Calculations on Au1 Hf2 Pd2 (space group Cmcm, No. 63) with DFT (LDA) yield a magnetic moment of 0.00 μB/atom.